Computed values

Task: estimate the DFT-r2SCAN result for Na12BeTe3F8 [I-43m].
Answer: enthalpy of formation -2.4 eV per atom

Task: estimate the DFT-r2SCAN result for AuSb [Fm-3m].
Answer: enthalpy of formation 0.0 eV per atom

Q: What does DFT-PBE give for Li2Pd [R3m]?
A: The enthalpy of formation is -0.3 eV per atom.

Task: estimate the r2SCAN+rVV10 result for Tl2HgGeSe4 [I-42m].
Answer: enthalpy of formation -0.4 eV per atom

Q: What does DFT-r2SCAN give for BaAl3Si [I4mm]?
A: The enthalpy of formation is -0.3 eV per atom.

Task: estimate the revTPSS result for BaPbMo2O8 [I-4] (remark: doubtful: it includes the strain energy of another functional's geometry).
Answer: enthalpy of formation -2.1 eV per atom

Q: What does DFT-PBEsol give for LiPt7 [Fm-3m]?
A: The enthalpy of formation is -0.2 eV per atom.

Q: What does DFT-r2SCAN give for Li10Ag2O7 [I-4m2]?
A: The enthalpy of formation is -1.6 eV per atom.

Task: estimate the r2SCAN+D4 result for AsCl5 [Cmm2].
Answer: enthalpy of formation -0.6 eV per atom

Task: estimate the DFT-r2SCAN result for ZrNbTlC [P-3m1].
Answer: enthalpy of formation -0.6 eV per atom

Task: estimate the r2SCAN+D3(BJ) result for Hg2ZnSe3 [P3m1] (remark: doubtful: it includes the strain energy of another functional's geometry).
Answer: enthalpy of formation -0.4 eV per atom

Task: estimate the DFT-r2SCAN result for ThBeB [P63/mmc].
Answer: enthalpy of formation -0.2 eV per atom

Task: estimate the r2SCAN+SOC result for TiTaMo2 [Fm-3m].
Answer: enthalpy of formation -0.1 eV per atom

Q: What does DFT-PBE give for Ti3Mo3Si2 [R32]?
A: The enthalpy of formation is -0.5 eV per atom.

Task: estimate the DFT-PBEsol result for ScAuZn2 [F-43m].
Answer: enthalpy of formation -0.5 eV per atom

Task: estimate the DFT-r2SCAN result for scheelite-type calcium molybdate.
Answer: enthalpy of formation -2.8 eV per atom
Experiment gives it a formation enthalpy of -369.5 kcal/mol (298 K).